DFT results

LaRe4Ge2 (space group No. 136) was studied in r2SCAN, where its magnetic moment per formula unit equals 0.00 μB.
V3Fe2Si3N (space group No. 193) was studied in PBEsol, where its total spin moment per formula unit equals 1.78 μB.
Within PBEsol, ScMn2SbO6 (space group No. 225) (remark: not the ground state) is found to have a magnetic moment per formula unit of 10.0 μB.
Zn3AlAs3 (space group I-4m2) was studied in r2SCAN+rVV10, where its magnetic moment per formula unit equals 0.00 μB.
Y2Sc5Zr (space group No. 55) was studied in r2SCAN, where its net magnetic moment equals 0.00 μB/formula unit.
NaTi(HPO4)(PO4) (space group No. 7) was studied in r2SCAN+U, where its total magnetic moment equals 0.00 μB per formula unit.
SrCaCu4S4 (space group No. 164) was studied in r2SCAN+rVV10, where its total magnetic moment per formula unit equals 0.00 μB.
Zr2Nb7Se (space group No. 123) was studied in r2SCAN+rVV10, where its magnetic moment equals 0.00 μB per formula unit.
bismuth antimonide (space group No. 225) was studied in PBEsol, where its net moment equals 0.00 μB/formula unit.
Within optB88-vdW, Ru2CoSn (space group No. 123) (remark: another spin order may be lower) is found to have a total spin moment per formula unit of 2.58 μB.
Within r2SCAN+U, AuCrO2 (space group No. 166) is found to have a magnetic moment of 0.00 μB/formula unit.
Within r2SCAN+rVV10, CsInTe (space group No. 63) is found to have a magnetic moment per formula unit of 0.00 μB.
Within PBEsol, Ru3Ir2Co7 (space group P3m1) (remark: doubtful: two programs disagree under PBEsol; another spin order may be lower) is found to have a magnetic moment of 10.41 μB per formula unit.
Within HSE06, CuGeAsS (space group R3m) is found to have a magnetic moment per formula unit of 0.00 μB.
Within MS1, Ba2CrNbS4O2 (space group No. 139) (remark: not the ground state) is found to have a magnetic moment per formula unit of 3.0 μB.
Gd5B8Si2 (space group P4/mbm) was studied in PBE+U (remark: another spin order may be lower), where its magnetic moment per formula unit equals 35.83 μB.
Within r2SCAN, Ba3Ru2O7 (space group I4/mmm) (remark: the magnetic order is undecided) is found to have a magnetic moment of 4.14 μB/formula unit.
Cs3RbPu2Br9 (space group No. 12) was studied in r2SCAN+U, where its total magnetic moment equals 11.00 μB per formula unit.
Co35BO36 (space group Pm) was studied in r2SCAN+U (remark: the magnetic order is undecided), where its total spin moment per formula unit equals 0.00 μB.
Within r2SCAN+rVV10, Th4Ge3S (space group I4/mmm) is found to have a net magnetic moment of 0.00 μB/formula unit.
Within r2SCAN+D3, NaSbTe2 (space group R-3m) is found to have a net magnetic moment of 0.00 μB per formula unit.
WFe2Ni (space group P4/mmm) was studied in r2SCAN, where its net moment per formula unit equals 2.02 μB.
Within r2SCAN+D3, Na3NbS4 (space group No. 217) is found to have a total magnetic moment of 0.00 μB per formula unit.
Within r2SCAN, potassium perrhenate (space group No. 141) is found to have a magnetic moment per formula unit of 0.00 μB.